According to r2SCAN+rVV10, Rb$_2$MoH$_4$Br$_2$ (space group I4/mmm, #139) (remark: another spin order may be lower) has a magnetic moment of 2.00 μB per formula unit.
At the r2SCAN+rVV10 level, LuAl$_3$C$_3$ (space group P6$_3$/mmc, #194) shows a magnetic moment per formula unit of 0.00 μB.
According to HSE12s, Ti$_2$Cu$_3$Al (space group Cmmm, #65) (remark: doubtful: it relaxed to a cell whose proportions differ from the given one's by over 8%; another spin order may be lower) has a magnetic moment per formula unit of 2.83 μB.
According to r2SCAN+rVV10, CeSn$_3$ (space group Pm$\bar{3}$m, #221) has a magnetic moment of 0.00 μB per formula unit.
At the PBE level, LuNiB$_4$ (space group Cmmm, #65) shows a magnetic moment of 0.00 μB per formula unit.
At the r2SCAN+rVV10 level, Hg$_2$CdTeSe$_2$ (space group I$\bar{4}$m2, #119) shows a total spin moment of 0.00 μB/formula unit.
According to rev-vdW-DF2, ullmannite-type BiIrTe has a total spin moment of 0.00 μB/formula unit.
At the r2SCAN level, YPaO$_4$ (space group I4$_1$/amd, #141) shows a magnetic moment per formula unit of 0.00 μB.
At the r2SCAN level, Nb$_6$SiB (space group Amm2, #38) shows a net moment per formula unit of 0.00 μB.
At the AM05 level, Fe2Pd3Ni (space group C2/m) (remark: another spin order may be lower) shows a total magnetic moment per formula unit of 7.71 μB.
According to optB86b-vdW, tolbachite (CuCl$_2$) (remark: in its own antiferromagnetic order) has a net moment of 0.00 μB/formula unit.
At the r2SCAN+rVV10 level, Cs$_2$NaH (space group R$\bar{3}$m, #166) shows a magnetic moment of 0.43 μB/formula unit.
At the r2SCAN+rVV10 level, Na$_2$BiAsS$_4$ (space group P1, #1) shows a magnetic moment of 0.00 μB per formula unit.
At the r2SCAN level, CeAuOS (space group Cmme, #67) (remark: another spin order may be lower) shows a net magnetic moment of 1.0 μB/formula unit.
According to r2SCAN, Hf$_2$CoNi (space group P4/mmm, #123) has a total magnetic moment of 0.00 μB per formula unit.
At the PBEsol level, HfSnO$_4$ (space group Cmmm, #65) shows a total magnetic moment per formula unit of 0.00 μB.
According to r2SCAN+rVV10, Sr$_2$BeAs$_2$ (space group Pmmn, #59) has a total magnetic moment of 0.00 μB per formula unit.
According to r2SCAN+SOC, KTiTe$_2$ (space group R3m, #160) (remark: other calculations of this phase find no net moment) has a total spin moment per formula unit of 1.00 μB.
According to r2SCAN+U+rVV10, Rb$_2$InCrI$_6$ (space group I4/m, #87) has a magnetic moment per formula unit of 0.00 μB.
According to r2SCAN+rVV10, SrSeO$_4$ (space group P2$_1$/c, #14) has a total magnetic moment of 0.00 μB/formula unit.
According to r2SCAN, MgNiAs (space group P4/nmm, #129) has a total spin moment of 0.00 μB per formula unit.
At the r2SCAN level, TaMn3Cr2 (space group Cmmm) (remark: doubtful; another spin order may be lower) shows a total magnetic moment of 2.14 μB/formula unit.
According to r2SCAN+rVV10, MnFeSe$_2$I (space group Pmmm, #47) (remark: the magnetic order is undecided) has a magnetic moment of 0.00 μB per formula unit.
According to r2SCAN, D011 NiAl$_3$ has a net magnetic moment of 0.00 μB/formula unit.